## Rb2LiSbF6 in Fm-3m
rev-vdW-DF2 results
unit-cell volume (Z = 4): 641.2 Å³
volume per atom: 16.03 Å³

## Rb2SnCl6 in P-3m1
HSE06 hybrid DFT results
unit-cell volume (Z = 1): 282.6 Å³
volume per atom: 31.40 Å³

## C18H13Br3N2O in P-1
r2SCAN+rVV10 results
unit-cell volume (74 atoms): 842.1 Å³

## In4Te2SeS in Cm
PBE+D3(BJ) results
unit-cell volume: 495.1 Å³
number of formula units Z: 2

## TiNi2Al in Fm-3m
vdW-DF-C09 results
unit-cell volume (Z = 4): 200.3 Å³
volume per atom: 12.52 Å³

## Nb7Co in Pm-3
MACE-MPA-0 (machine-learned potential) results
unit-cell volume (8 atoms): 140.3 Å³

## BaSnO2 in P21/c
r2SCAN meta-GGA results
unit-cell volume (16 atoms): 316.8 Å³

## ZrNbMoS5 in P1
r2SCAN+rVV10 results
unit-cell volume (80 atoms): 1505 Å³

## Al2NP in Ima2
DFT (PBEsol) results
unit-cell volume (32 atoms): 477.2 Å³

## Co10Pt20BP4 in P4/m
r2SCAN meta-GGA results
unit-cell volume (35 atoms): 493.8 Å³

## Hg3SSeTe in Imm2
DFT (PBEsol) results
unit-cell volume: 354.9 Å³
number of formula units Z: 2

## Na4PaNp3N8 in R-3m
r2SCAN meta-GGA results
unit-cell volume (hexagonal axes): 719.0 Å³
number of atoms in the cell: 48
volume per atom: 14.98 Å³

## CdNiF6 in R-3
r2SCAN+U results
unit-cell volume (hexagonal axes): 294.0 Å³
number of atoms in the cell: 24

## Ca2CuNiN2 in Pmmm
r2SCAN meta-GGA results
unit-cell volume (Z = 1): 89.22 Å³
volume per atom: 14.87 Å³

## Li2TeO4 in P4122
SCAN results
unit-cell volume: 301.2 Å³
number of atoms in the cell: 28

## BaMgPF in P4/nmm
PET-MAD-S 1.6+D3(BJ) (machine-learned potential) results
unit-cell volume: 174.1 Å³
number of atoms in the cell: 8

## Zn3WN4 in Pmn21
HSE06+D3 results
unit-cell volume: 191.5 Å³
number of formula units Z: 2
volume per atom: 11.97 Å³

## V3AgCu in I4mm
PET-OMat-S (machine-learned potential) results
unit-cell volume (10 atoms): 140.1 Å³

## Zn3InAlO6 in R3m
r2SCAN meta-GGA results
unit-cell volume (hexagonal axes, 33 atoms): 393.9 Å³

## Hf2Ti2N3 in C2/m
r2SCAN meta-GGA results
unit-cell volume: 168.0 Å³
number of atoms in the cell: 14

## AgF3 in P6322
r2SCAN meta-GGA results
unit-cell volume (8 atoms): 109.1 Å³

## Cu7Ag in Fm-3m
BEEF-vdW results
unit-cell volume: 421.0 Å³
number of formula units Z: 4

## Fe in I-43m
PET-OMat-S (machine-learned potential) results
unit-cell volume (58 atoms): 619.2 Å³

## BaMgCuAs2 in I-4m2
r2SCAN meta-GGA results
unit-cell volume (Z = 2): 230.5 Å³